Computed values

AlVO4 (I-4) / HSE / calculated energy band gap: 5.02 eV
(010) intermetallic W<sub>2</sub>Mo surface (Cmcm), 13.3 Å film / r²SCAN / γ<sub>surf</sub>: 3.30 J m-2